Task: estimate the r²SCAN result for hafnium diphosphide (space group I4/mcm).
Answer: volume-normalised absorption cross-section of a small spherical particle in water over 400–700 nm 6.5 μm²/μm³ and volume-normalised absorption cross-section of a small spherical particle in water over 700–1350 nm 3.5 μm²/μm³

Task: estimate the r2SCAN with HSE06 band edges result for the ReSi/Si(110) interface, with segregated Sr (remark: this method failed its lab check).
Answer: n-type Schottky barrier 0.40 eV and p-type Schottky barrier 0.72 eV